Compound, Space group, Method, Result
Cu₂Pd₆Ca₃Ba, R3m, r2SCAN+rVV10, cell volume V (hexagonal axes) 671.4 Å³; number of formula units Z 3
Sn₃Ag₃Cu₄, P3m1, r²SCAN, volume of the unit cell 187.3 Å³; number of formula units Z 1
Nb₂AlLuO₈, Cm, r²SCAN, volume of the conventional unit cell (24 atoms) 319.9 Å³
ordered In₀.₇₅Ga₀.₂₅Se₀.₇₅S₀.₂₅, P3m1, r2SCAN+rVV10, unit cell volume (8 atoms) 219.3 Å³; volume per atom 27.42 Å³
beta-tantalum oxide nitride, -, r²SCAN, unit cell volume (12 atoms) 127.9 Å³; volume per atom 10.66 Å³
Ti3SIBr6, P3m1, r2SCAN+U+rVV10, unit-cell volume (11 atoms) 307.7 Å³
Sc6TaNbO14, C2, r²SCAN, unit cell volume 515.2 Å³; number of formula units Z 2
ordered Hg₀.₄Zn₀.₆S₀.₂Te₀.₈, R3m, LDA, conventional cell volume (hexagonal axes) 858.6 Å³; number of atoms in the cell 30; volume per atom 28.62 Å³
SnSrP₂O₈, C2/m, GGA-PBEsol, volume of the unit cell 319.9 Å³; number of formula units Z 2; volume per atom 13.33 Å³
beta-mercuric sulfide, -, GGA-PBEsol, volume of the conventional unit cell 204.2 Å³; number of atoms in the cell 8
Pb15Zr16O45(TeO3), C2, HSE, cell volume (160 atoms) 2326 Å³
Li₆AsSb, P6̄m2, HSE, cell volume V 141.2 Å³; number of formula units Z 1
ordered Hf₀.₅Ti₀.₅Zn₂Al, P6̄m2, r2SCAN+SOC, unit-cell volume (8 atoms) 128.1 Å³; volume per atom 16.01 Å³
Bi₂La₄TeSe, P2/m, r2SCAN+rVV10, unit cell volume 269.0 Å³; number of formula units Z 1
Ru₂TaZrBa₄O₁₂, R3̄m, GGA-PBEsol, "cell volume V (hexagonal axes, 60 atoms) 839.1 Å³"
Zn₈Se₂TeS₅, Pm, PET-MAD-S 1.6 (machine-learned potential), unit cell volume 342.4 Å³; number of formula units Z 1